First-principles data

r²SCAN with spin–orbit coupling predicts that electrons in orthorhombic antiperovskite OSiSr₃ (remark: The undoped crystal's own electrons and holes change the coefficient by 10 μV/K or more up to 10¹⁸ per cm³ at 600 K and up to 10¹⁹ at 900 K, and the second set's often at heavier doping and lower temperature too. Those values hang on the gap, and on giving electrons and holes the same relaxation time. r2SCAN usually makes a gap too narrow. HSE06 gives these bands a gap of 0.71 eV) has a maximum power factor per unit relaxation time (PF/τ) at 300 K of 4.4 ×10¹⁰ W/(m K² s), a maximum power factor per unit relaxation time (PF/τ) at 600 K of 13 ×10¹⁰ W/(m K² s) and a maximum power factor per unit relaxation time (PF/τ) at 900 K of 22 ×10¹⁰ W/(m K² s).

HSE06 predicts that Al₂GaInO₆ (001) (C2/c) (7.8 Å thick) has a calculated bandgap of 2.9 eV.

r²SCAN predicts that the (110) surface of GeV4S8 (F-43m) (ending in S over half a plane of S and V) has a sphere-integrated magnetisation of the outermost vanadium atoms of 0.89 μ_B.

r²SCAN with HSE06 band edges predicts that the molybdenum monoboride–germanium(111) interface (remark: this method failed its lab check) has an n-type Schottky barrier height of 0.67 eV and a p-type Schottky barrier height of -0.02 eV.

r²SCAN gives GeMoSi₃W (P4mm) (+2.25% equibiaxial strain in (001)) an average volume per atom of 14 Å³/atom.

r²SCAN gives a neutral N vacancy in MnHgC4N4S4 (P1) (28-atom cell) an average outward displacement of the defect's nearest neighbors of -1.064 Å and a displacement d_max of the most displaced host atom of 1.108 Å.

r²SCAN predicts that KO₅VZr (C2/c) has an absolute value of eQV_zz/h at the zirconium nucleus of 96.0 MHz, a frequency of the uppermost Zr NQR line of 28.2 MHz, an EFG tensor eigenvalue Vzz for V of -1.45 ×10²¹ V/m², an EFG asymmetry (V) of 0.11, an absolute value of eQV_zz/h at the vanadium nucleus of 1.82 MHz and a frequency of the uppermost V NQR line of 0.390 MHz.

r²SCAN gives Pt₂Ti₃Zn₂ (Cmmm) a bulk modulus B0 of 164 GPa.

r²SCAN gives manganese mononitride (MnN) (I4/mmm) a shear sound speed (polycrystalline) of 4.566 km/s and a Debye temperature derived from elastic moduli of 718.5 K.

BEEF-vdW predicts that CeIn₃ (Pm-3m) has a lattice parameter a of 4.770 Å. When it is measured, a = 4.689 Å (Cu3Au type).

r²SCAN predicts that Ru₂ScZr₂ (Cmcm) has a DOS at the Fermi level of 0.41 per eV per atom.

r²SCAN+rVV10 gives C₆H₃Cl₃ (C2/c) ((001) in-plane biaxial strain of -2.4%, no out-of-plane cell relaxation) a calculated bandgap of 3.7 eV.

r²SCAN predicts that Ca₂MoO₈Te (P2) has a ΔEf of -2.3 eV per atom.

r²SCAN+rVV10 predicts that Zr₂Ni(101) on copper gallium diselenide (101) has a minimum atom–atom distance between film and substrate of 2.26 Å and an interface dipole potential of -1.00 eV.

r²SCAN with HSE06 band edges gives the point defect Ba_K in KNaNdO₅Ta (P4/nmm) (at the chemical potential limit most favorable to the defect) (remark: further charges may be stable) a formation energy in the +1 charge state with the Fermi level at the valence band maximum of -3.31 eV.

r²SCAN gives B₂GeNi₅Zn₂ (P4/mbm) a hyperbolic bandwidth of 0.00 eV and an average interband ε₂ between 800 and 2500 nm of 41.

r²SCAN predicts that GaH₂PuRu (Cmcm) has a DOS at the Fermi level of 0.51 per eV per atom.

r²SCAN predicts that Ba6RhPtAu (P-31c) has a bulk modulus B0 of 20 GPa.

r²SCAN gives KSnSe3 (P-1) a relative permittivity εr (electronic contribution, averaged over directions) of 5.817 and a zero-frequency electronic refractive index (directional average) of 2.412.

HSE06 with spin–orbit coupling gives electrons in As2Se2S (C2/m) a thermoelectric power at 300 K and a carrier density of 1e+18 cm⁻³ of -349 μV/K, a thermoelectric power at 300 K and a carrier density of 1e+19 cm⁻³ of -176 μV/K, a thermoelectric power at 300 K and a carrier density of 1e+20 cm⁻³ of -73 μV/K and a thermoelectric power at 300 K and a carrier density of 1e+21 cm⁻³ of -26 μV/K.

r²SCAN+rVV10 predicts that CSb₃ (Pmma) has a ρ_calc of 5.52 g/cm3, an energy above the lowest-energy combination of other phases of 305 meV/atom, a cohesion energy of 3.72 eV per atom and an electronic DOS g(EF) of 0.23 per eV per atom.

r²SCAN gives AlGe₃Ni₄ (Cm) a Ni 3d electron count per atom (filled states) of 8.9, a nickel 3d band centre (filled states only, Fermi level at zero) of -2.35 eV, an Al 3p electron count per atom (filled states) of 2.2, an aluminum 3p band centre (filled states only, Fermi level at zero) of -4.31 eV, a Ge 4s electron count per atom (filled states) of 1.5 and a germanium 4s band centre (filled states only, Fermi level at zero) of -9.23 eV.

r²SCAN+U predicts that Cr₃F₁₉Sr₅ (P1) has an elastic stiffness C11 of 127 GPa, an elastic stiffness C12 of 26.7 GPa, an elastic stiffness C13 of 19.3 GPa, an elastic stiffness C22 of 85.4 GPa, an elastic stiffness C23 of 50.9 GPa and an elastic stiffness C33 of 87.6 GPa.

r²SCAN predicts that InO₇SbY₂ (Imma) has a u_rms(Y) along a at 298 K of 0.084 Å, a u_rms(Y) along b at 298 K of 0.070 Å, a root-mean-square displacement of yttrium along the c axis at 298 K of 0.084 Å, a u_rms(In) along a at 298 K of 0.062 Å, a u_rms(In) along b at 298 K of 0.058 Å and a root-mean-square displacement of indium along the c axis at 298 K of 0.060 Å.